DFT results

We ran DFT-PBE on cubic CuRh₂O₄ and found that its net moment is 0.52 μB/formula unit.

We ran DFT-r2SCAN on TiPN₃ (space group #15) and found that its net moment is 0.00 μB/formula unit.

We ran DFT-r2SCAN on K₂CdF₄ (space group #139) and found that its net moment is 0.00 μB/formula unit.

We ran DFT-PBE on CoPdNi (space group #107) and found that its net moment is 2.76 μB/formula unit.

We ran B3LYP on In8GaSi7O28 (space group Cm) (remark: the magnetic order is undecided) and found that its net moment is 1.00 μB/formula unit.

When Rh₂PdSi₃ (space group #189) is calculated with DFT-r2SCAN, the net moment is 0.00 μB/formula unit.

When K₂NiSe₂O₆ (space group #166) is calculated with PBE+U, the net moment is 0.00 μB/formula unit.

When Sc₂TcCo (space group #225) is calculated with DFT-r2SCAN, the net moment is 0.00 μB/formula unit.

When LiTi2O4 (space group Imm2) is calculated with DFT-PBEsol, the net moment is 0.00 μB/formula unit.

We ran DFT-r2SCAN on YCu₂PuO₂S₂ (space group #99) and found that its net moment is 5.00 μB/formula unit.

When LiFeSe₂ (space group #122) is calculated with DFT (LDA) (remark: not the ground state), the net moment is 0.92 μB/formula unit.

When stannite-type Cu₂CoGeSe₄ is calculated with DFT-HSE06 (remark: not the ground state), the net moment is 3.00 μB/formula unit.

We ran r2SCAN+D4 on Li₃BiO₃ (space group #147) and found that its net moment is 0.00 μB/formula unit.

When MnBr₂ (manganese dibromide) (space group #164) is calculated with r2SCAN+D4 (remark: in its own antiferromagnetic order), the net moment is 0.00 μB/formula unit.

We ran DFT-PBE on KCoF₃ (potassium trifluorocobaltate(II)) (space group #123) and found that its net moment is 0.00 μB/formula unit.

We ran DFT-PBEsol on Pb₂TaRuO₆ (space group #148) (remark: another spin order may be lower) and found that its net moment is 1.00 μB/formula unit.